[r2SCAN] Heusler Au2ErIn: C_V at 50 K = 64.8 J/(mol K), C_V at 100 K = 88.0 J/(mol K), C_V at 200 K = 96.4 J/(mol K), C_V at 298 K = 98.4 J/(mol K), C_V at 600 K = 99.6 J/(mol K), C_V at 1000 K = 99.6 J/(mol K)